Calculated properties

r2SCAN meta-GGA gives Sc5CN4 (I4/m) a Drude plasma energy ħΩ_p of 3.33 eV, a r.m.s. Fermi speed of 4.16 ×10⁵ m/s, a bulk resistivity × electron mean free path of 20.1 ×10⁻¹⁶ Ω m², a smallest intraband plasma frequency of 2.71 eV, a Drude plasma energy (maximum over directions) of 4.32 eV and a ρλ along the most favorable axis of 11.6 ×10⁻¹⁶ Ω m².
HSE06 + SOC predicts that n-type carriers in rubidium tetrachlorogallate (Pnma) has a maximum PF/τ at 300 K with a Seebeck coefficient of at least 100 μV/K in magnitude of 3.0 ×10¹⁰ W/(m K² s) and a maximum PF/τ at 600 K with a Seebeck coefficient of at least 100 μV/K in magnitude of 8.2 ×10¹⁰ W/(m K² s).
r2SCAN meta-GGA gives Sc6AuSb2 (P-62m) a local magnetic moment on Au of 0.09 μB and a local magnetic moment on Sb of -0.04 μB.
r2SCAN meta-GGA gives Sc5MgGa3 (P6_3/mcm) a magnetic moment of 0.0 μB/atom.
r2SCAN meta-GGA predicts that SrCo2In9 (P6/mmm) has a C11 of 112 GPa, a C12 of 54.6 GPa, a C13 of 36.2 GPa, a C33 of 102 GPa and a C44 of 35.4 GPa.
HSE06 hybrid DFT predicts that the (100) surface of In8As7P (F-43m) (ending in half a plane of In over 4 As, from the bulk band edges) has a surface ionization potential of 4.9 eV.
r2SCAN meta-GGA gives FeNi6Pd (P-6m2) an electron occupation of the 3d subshell per iron atom of 6.6, an EF-referenced center of mass of the occupied Fe 3d partial DOS of -3.67 eV, an electron occupation of the 3d subshell per nickel atom of 8.8, an EF-referenced center of mass of the occupied Ni 3d partial DOS of -2.30 eV, an electron occupation of the 4d subshell per palladium atom of 9.3 and an EF-referenced center of mass of the occupied Pd 4d partial DOS of -3.90 eV.
r2SCAN + SOC predicts that n-type carriers in Cu3GaAl2Se6 (C2) has a (PF/τ)_max (300 K) of 1.5 ×10¹⁰ W/(m K² s), a (PF/τ)_max (600 K) of 3.9 ×10¹⁰ W/(m K² s) and a (PF/τ)_max (900 K) of 6.8 ×10¹⁰ W/(m K² s).